{"compound": "GeSi₁₁", "space_group": "Pmm2", "method": "r2SCAN meta-GGA", "frequency of the lowest Γ-point optical mode (negative values denote imaginary frequencies) [cm-1]": 94.85, "coefficient of linear expansion at 300 K averaged over the three principal axes [ppm/°C]": 2.808, "mode-averaged Grüneisen parameter at T = 300 K": 0.491, "heat capacity at constant pressure (300 K) [J/(mol K)]": 240.4, "entropy at 298.15 K [J/(mol K)]": 238.1}
{"compound": "Heusler YCu₂In", "method": "PET-OMAD-S (machine-learned potential)", "frequency of the lowest Γ-point optical mode (negative values denote imaginary frequencies) [cm-1]": 107.7, "coefficient of linear expansion at 300 K averaged over the three principal axes [ppm/°C]": 17.36, "mode-averaged Grüneisen parameter at T = 300 K": 2.051, "heat capacity at constant pressure (300 K) [J/(mol K)]": 99.64, "entropy at 298.15 K [J/(mol K)]": 160.96}
{"compound": "V-W-Mo-Ru compound VWMoRu", "space_group": "F4̄3m", "method": "PET-OMAD-S (machine-learned potential)", "frequency of the lowest Γ-point optical mode (negative values denote imaginary frequencies) [cm-1]": 141.3, "coefficient of linear expansion at 300 K averaged over the three principal axes [ppm/°C]": 6.613, "mode-averaged Grüneisen parameter at T = 300 K": 1.939, "heat capacity at constant pressure (300 K) [J/(mol K)]": 94.64, "entropy at 298.15 K [J/(mol K)]": 123.80}
{"compound": "Al₂CO (aluminum monoxycarbide)", "space_group": "I4̄2d", "method": "DFT (PBEsol)", "frequency of the lowest Γ-point optical mode (negative values denote imaginary frequencies) [cm-1]": 265.2, "average electronic part of the relative permittivity": 5.721, "coefficient of linear expansion at 300 K averaged over the three principal axes [ppm/°C]": 5.041, "mode-averaged Grüneisen parameter at T = 300 K": 0.970, "heat capacity at constant pressure (300 K) [J/(mol K)]": 67.44, "entropy at 298.15 K [J/(mol K)]": 52.16}